GaAl3O6 (space group R-3) | DFT (r2SCAN) | minimum Al–O interatomic distance 1.86 Å | minimum Ga–O interatomic distance 1.91 Å
Dy2Cu(SO4)2(TeO3)2 (space group P-1) | r2SCAN+U | minimum S–O interatomic distance 1.46 Å | minimum Te–O interatomic distance 1.88 Å | minimum Cu–O interatomic distance 1.94 Å | minimum Dy–O interatomic distance 2.27 Å